First-principles data

[DFT-r2SCAN] GaAuCs (I4̄2m): magnetic moment = 0.00 μB/formula unit